DFT results

Ti2Si [I4/mcm] was studied in r²SCAN, where its unit cell volume (Z = 4) equals 185.2 Å³.
Within PBEsol, cubic KZnF₃ is found to have a unit cell volume of 66.55 Å³ and a number of atoms in the cell of 5.
Sr4Ag6AlGa [Fmm2] was studied in r²SCAN, where its unit cell volume equals 1268 Å³ and its number of formula units Z equals 4.
SiAs₂ [P4̄2m, tetragonal] was studied in r2SCAN+rVV10, where its unit cell volume (21 atoms) equals 456.5 Å³.
Within r2SCAN+D3(BJ), TiBrCl [Cm, monoclinic] is found to have a unit cell volume of 376.1 Å³ and a number of atoms in the cell of 18.
L21 Ni₂MnGe was studied in PBE, where its unit cell volume (Z = 4) equals 195.7 Å³.
Y₂ScInO [P4/mmm, tetragonal] was studied in OFR2, where its unit cell volume equals 99.93 Å³, its number of atoms in the cell equals 5 and its volume per atom equals 19.99 Å³.
Within Stillinger-Weber (force field), Zn3Cd2S4Te [Imm2] is found to have a unit cell volume of 467.2 Å³ and a number of atoms in the cell of 20.
cubic perovskite CsMgF₃ was studied in PBE, where its unit cell volume (5 atoms) equals 76.62 Å³ and its volume per atom equals 15.32 Å³.
Within PBE, Cs₂LiSbI₄Br₂ [Pm, monoclinic] is found to have a unit cell volume (10 atoms) of 449.4 Å³.
anatase HfO₂ [I4₁/amd, tetragonal] was studied in PBEsol, where its unit cell volume (Z = 4) equals 165.1 Å³.
Within MS2, Ge₃Si [P4̄m2, tetragonal] is found to have a unit cell volume of 88.29 Å³, a number of formula units Z of 1 and a volume per atom of 22.07 Å³.
Within PBEsol, Tl₂HgO₂ [P3̄m1, trigonal] is found to have a unit cell volume (Z = 1) of 112.2 Å³.
Within PET-OMAD-S (machine-learned potential), Si₇C₃ [Cm, monoclinic] is found to have a unit cell volume of 274.9 Å³ and a number of atoms in the cell of 20.
Within r2SCAN+rVV10, La₂Th₃ [R3̄m, rhombohedral] is found to have a unit cell volume (hexagonal axes) of 485.7 Å³ and a number of formula units Z of 3.
Within r²SCAN, Li₂Cd₅O₅ [Amm2, orthorhombic] is found to have a unit cell volume of 359.3 Å³ and a number of formula units Z of 2.